compound  space group  functional  volume per atom [Å3/atom]
tetragonal Sc₂Zr₂CBi₂  I4/mmm  r2SCAN  22.2